DFT-r2SCAN predicts that D019 YAl3 [#194] has a phonon energy below which half of the resistivity at 77 K lies of 17 meV.
DFT-r2SCAN predicts that Mg2RhAu [P4/mmm] has a phonon energy below which half of the resistivity at 77 K lies of 8.8 meV.
DFT-r2SCAN gives Ti3ZnO [#63] a phonon energy below which half of the resistivity at 77 K lies of 19 meV.
DFT-r2SCAN gives Sr2Cu3AlGe4 [#115] a phonon energy below which half of the resistivity at 77 K lies of 12 meV.